We ran DFT (r2SCAN) on LaCuAl (C2/m) and found that its colour parameter L* is 79, its colour parameter a* is 0.00, its b* value is 2 and its C* value in CIELAB color space is 2.
When cubic Pd₃BaS₄ (Pm3̄n) is calculated with DFT (r2SCAN), the colour parameter L* is 70, the colour parameter a* is -3, the b* value is 1 and the C* value in CIELAB color space is 3.
When tetragonal Ga₂Pt₉Ti (P4/mmm) is calculated with DFT (r2SCAN), the colour parameter L* is 83, the colour parameter a* is -2, the b* value is -1 and the C* value in CIELAB color space is 2.
We ran DFT (r2SCAN) on Pt8Te (I4/mmm) and found that its colour parameter L* is 87, its colour parameter a* is 1, its b* value is 3 and its C* value in CIELAB color space is 3.
When cubic InAg₂Dy (Fm3̄m) is calculated with DFT (r2SCAN), the colour parameter L* is 80, the colour parameter a* is -4, the b* value is 9 and the C* value in CIELAB color space is 9.
We ran DFT (r2SCAN) on La2Ni4AuP3 (P-4m2) and found that its colour parameter L* is 74, its colour parameter a* is -1, its b* value is 1 and its C* value in CIELAB color space is 1.
We ran DFT (r2SCAN) on orthorhombic ordered ScIn₀.₅Al₀.₅ (Pmmm) and found that its colour parameter L* is 75, its colour parameter a* is 1, its b* value is 0.00 and its C* value in CIELAB color space is 1.
We ran DFT (r2SCAN) on tetragonal Al₃AuPd₂ (P4/mmm) and found that its colour parameter L* is 78, its colour parameter a* is -1, its b* value is -3 and its C* value in CIELAB color space is 3.
When orthorhombic Zn₄Rh₄Y₃ (Immm) is calculated with DFT (r2SCAN), the colour parameter L* is 84, the colour parameter a* is 0.00, the b* value is 1 and the C* value in CIELAB color space is 1.
We ran DFT (r2SCAN) on tetragonal NiCe₂O₂Se₂ (P4̄m2) and found that its colour parameter L* is 53, its colour parameter a* is 8, its b* value is 4 and its C* value in CIELAB color space is 9.
When La6Ru2PtCl3 (C2/m) is calculated with r2SCAN+rVV10, the colour parameter L* is 67, the colour parameter a* is 1, the b* value is 0.00 and the C* value in CIELAB color space is 1.
We ran DFT (r2SCAN) on HfNbMo (I4mm) and found that its colour parameter L* is 80, its colour parameter a* is 0.00, its b* value is 1 and its C* value in CIELAB color space is 1.
We ran DFT (r2SCAN) on rhombohedral PtNi₆Ca₃C₂ (R3̄m) and found that its colour parameter L* is 77, its colour parameter a* is -1, its b* value is 7 and its C* value in CIELAB color space is 7.
We ran r2SCAN+rVV10 on orthorhombic La₄As₃S (Cmmm) and found that its colour parameter L* is 62, its colour parameter a* is 1, its b* value is 1 and its C* value in CIELAB color space is 1.
We ran DFT (r2SCAN) on cubic InRhNiHf (F4̄3m) and found that its colour parameter L* is 70, its colour parameter a* is 1, its b* value is -6 and its C* value in CIELAB color space is 6.
When Zr5Sn3O (P63/mcm) is calculated with DFT (r2SCAN), the colour parameter L* is 75, the colour parameter a* is 2, the b* value is 1 and the C* value in CIELAB color space is 2.